Calculated properties

[Boltzmann equation in r2SCAN+U, with W's mass set to 28] cubic hafnium tungstate (HfW2O8) [P213], temperature: 300, mass of: W, mass: 28.0: average frequency-normalised phonon broadening at 300 K from Boltzmann transport in r2SCAN+U with a modified mass for one element = 10.73 %